First-principles data

formula & symmetry & method & net spin moment [μB per atom] \\
\hline
Mo₂Co₃Pt & P-6m2 & r²SCAN & 0.74 \\
MgAgAs-type YAuPb & - & r²SCAN & 0.00 \\
Y₄Mg₃Sn & R-3m & r²SCAN & 0.00 \\
Hf3Fe8Al & R3m & r²SCAN & 1.25 \\